First-principles data

- Y₂Se₃ (yttrium sesquiselenide) in Fddd, negative charge carriers (e⁻): r²SCAN with spin–orbit coupling highest power factor over relaxation time (300 K) 11 ×10¹⁰ W/(m K² s), highest power factor over relaxation time (600 K) 28 ×10¹⁰ W/(m K² s), highest power factor over relaxation time (900 K) 45 ×10¹⁰ W/(m K² s)
- BiMgO(AsO₄) in P1̄, hole carriers: r²SCAN with spin–orbit coupling highest power factor over relaxation time (300 K) 12 ×10¹⁰ W/(m K² s), highest power factor over relaxation time (600 K) 19 ×10¹⁰ W/(m K² s), highest power factor over relaxation time (900 K) 20 ×10¹⁰ W/(m K² s)
- Li2BaMg2Ge2 in R-3m, electrons: HSE06 with spin–orbit coupling highest power factor over relaxation time (300 K) 8.9 ×10¹⁰ W/(m K² s), highest power factor over relaxation time (600 K) 24 ×10¹⁰ W/(m K² s), highest power factor over relaxation time (900 K) 41 ×10¹⁰ W/(m K² s)
- Ca₂Ta₂O₇ (calcium pyrotantalate) in Cmc2₁, negative charge carriers (e⁻): HSE06 with spin–orbit coupling highest power factor over relaxation time (300 K) 4.4 ×10¹⁰ W/(m K² s), highest power factor over relaxation time (600 K) 9.1 ×10¹⁰ W/(m K² s), highest power factor over relaxation time (900 K) 14 ×10¹⁰ W/(m K² s)